Computed values

Compound & Space group & Method & Result \\
\hline
Cd2 S4 Se3 Zn5 & R3m, no. 160 & r²SCAN & volume of the unit cell (hexagonal axes) 944.1 Å³; number of atoms in the cell 42 \\
CaLaSi2 & Amm2 & SCAN & volume of the unit cell 196.4 Å³; number of formula units Z 2 \\
C3 N1 Sc1 Zr3 & R3m, no. 160 & r²SCAN & volume of the unit cell (hexagonal axes, Z = 3) 305.5 Å³ \\
rock-salt GaN & - & HSE06 & volume of the unit cell 74.56 Å³; number of formula units Z 4 \\
Hg1 Pb1 Pd2 & Fm-3m, no. 225 & r²SCAN & volume of the unit cell 301.0 Å³; number of formula units Z 4 \\
P4 Ta2 V1 W1 & P-6m2, no. 187 & r²SCAN & volume of the unit cell 118.7 Å³; number of atoms in the cell 8 \\
Ag1 Cs2 F6 Ga1 & R-3m, no. 166 & r²SCAN+rVV10 & volume of the unit cell (hexagonal axes) 1052 Å³; number of atoms in the cell 60 \\
Ca1 O8 P2 Zr1 & P-3m1, no. 164 & MS-PBEl & volume of the unit cell (Z = 1) 164.5 Å³ \\